Calculated properties

[r2SCAN+D3] rhombohedral C60 polymer (carbon): exfoliation energy = 14.0 meV/Å²
[r2SCAN+rVV10] Nb₄CuC₂S₄ (P3m1, trigonal): exfoliation energy = 25.9 meV/Å², exfoliation energy = 22 meV/atom, exfoliation energy from a better stacking = 26.2 meV/Å², layer states at Fermi level = 0.29 per eV per atom, layer step in vacuum level = 0.01 eV
[vdW-DF3-opt2] Bi4As2Se3 (P-3m1): exfoliation energy = 22.5 meV/Å²
[r2SCAN+rVV10] NaP15 (P-1): exfoliation energy = 22.0 meV/Å², exfoliation energy = 42 meV/atom, layer ionisation energy = 5.65 eV, layer electron affinity = 4.03 eV
[r2SCAN+rVV10] C₁₂H₁₀CoN₆O₆ (P2₁/c, monoclinic): exfoliation energy = 19.5 meV/Å², exfoliation energy = 40 meV/atom, exfoliation energy without relaxing the layer = 27.5 meV/Å², layer ionisation energy = 5.00 eV
[r2SCAN+rVV10] InHgSeBr (P3m1, trigonal): exfoliation energy = 15.2 meV/Å², exfoliation energy = 53 meV/atom, exfoliation energy from a better stacking = 15.5 meV/Å², layer step in vacuum level = 0.73 eV
[r2SCAN+rVV10] NbZrSe₄ (P2/m, monoclinic): exfoliation energy = 21.8 meV/Å², exfoliation energy without the dispersion term = 5.44 meV/Å²
[r2SCAN+rVV10] TiNI (titanium nitride iodide) (Pmmn, orthorhombic): exfoliation energy = 17.5 meV/Å², exfoliation energy = 40 meV/atom, layer ionisation energy = 5.57 eV, layer electron affinity = 5.41 eV
[r2SCAN+rVV10] AlIrSr₂ (R3m, rhombohedral): exfoliation energy = 41.3 meV/Å², exfoliation energy = 163 meV/atom, layer states at Fermi level = 0.65 per eV per atom, layer work function = 2.64 eV, layer thickness between outermost nuclei = 4.09 Å
[r2SCAN+rVV10] HfS2Br2 (P-1): exfoliation energy = 13.4 meV/Å², exfoliation energy = 54 meV/atom, layer ionisation energy = 6.36 eV
[r2SCAN+rVV10] BiYOS₂ (P4/nmm, tetragonal): exfoliation energy = 35.1 meV/Å², exfoliation energy = 53 meV/atom, layer ionisation energy = 5.00 eV, layer electron affinity = 4.02 eV
[r2SCAN+rVV10] Cs4Nb20S41 (R3m): exfoliation energy = 11.4 meV/Å²
[r2SCAN+rVV10] RhSbTe₄ (P2/m, monoclinic): exfoliation energy = 27.2 meV/Å², exfoliation energy = 135 meV/atom, exfoliation energy without relaxing the layer = 33.7 meV/Å²
[r2SCAN+rVV10] OsAg₂Br₆ (R3̄, rhombohedral): exfoliation energy = 15.9 meV/Å², exfoliation energy = 72 meV/atom, layer ionisation energy = 6.14 eV
[r2SCAN+rVV10] OsOBr₂ (Immm, orthorhombic): exfoliation energy = 19.1 meV/Å², exfoliation energy = 67 meV/atom, layer ionisation energy = 5.10 eV, layer electron affinity = 4.57 eV
[r2SCAN+rVV10] UGeSe4 (P2/m): exfoliation energy = 17.1 meV/Å², exfoliation energy = 79 meV/atom, layer ionisation energy = 5.90 eV
[r2SCAN+rVV10] PdGeTe₄ (P2/m, monoclinic): exfoliation energy = 34.1 meV/Å², exfoliation energy = 163 meV/atom, exfoliation energy without relaxing the layer = 44.1 meV/Å², layer states at Fermi level = 0.49 per eV per atom, layer work function = 4.98 eV
[r2SCAN+rVV10] C6H8O4Zn (P-1): exfoliation energy = 11.5 meV/Å², exfoliation energy = 10 meV/atom, layer ionisation energy = 6.23 eV, layer electron affinity = 0.63 eV, layer thickness between outermost nuclei = 10.10 Å
[r2SCAN+rVV10] BaP₁₅ (P1̄, triclinic): exfoliation energy = 24.6 meV/Å², exfoliation energy = 48 meV/atom, layer states at Fermi level = 0.34 per eV per atom, layer work function = 4.12 eV, layer thickness between outermost nuclei = 10.11 Å
[r2SCAN+D4] niobium trisulfide-HP: exfoliation energy = 19.1 meV/Å², exfoliation energy without the dispersion term = 5.54 meV/Å²
[r2SCAN+rVV10] TaTiSe₄ (P2/m, monoclinic): exfoliation energy = 20.6 meV/Å², exfoliation energy = 73 meV/atom, exfoliation energy from a better stacking = 22.7 meV/Å², layer states at Fermi level = 0.37 per eV per atom, layer work function = 5.07 eV